Computed values

Compound  Space group  Method  Remark  Result
ScBiBa$_2$O$_6$  Fm$\bar{3}$m, cubic  DFT-PBE  -  unit cell volume (Z = 4) 605.2 Å³
Mo$_3$V$_5$  Cmmm, orthorhombic  SevenNet-0 (machine-learned potential)  doubtful: it relaxed to a cell whose proportions differ from the given one's by over 8%  unit-cell volume (16 atoms) 229.9 Å³
zinc-blende AlAs  F-43m  PET-OMAD-S (machine-learned potential)  -  conventional cell volume 183.2 Å³; number of atoms in the cell 8
copper(I) tetrabromoaluminate  I$\bar{4}$, tetragonal  PET-OMat-S (machine-learned potential)  -  unit cell volume 386.5 Å³; number of atoms in the cell 12